First-principles data

Pr3InO (Pm-3m) was studied in PBE (remark: 4f moments left out), where its magnetic moment per formula unit equals 0.00 μB. MgCr2S4 (Fd-3m) was studied in r2SCAN+rVV10, where its magnetic moment per formula unit equals 6.00 μB. Within r2SCAN+rVV10, NaCdSb (Pnma) is found to have a magnetic moment per formula unit of 0.00 μB. MgMnO3 ilmenite was studied in PBE+U (remark: other calculations of this phase find no net moment), where its magnetic moment per formula unit equals 3.0 μB.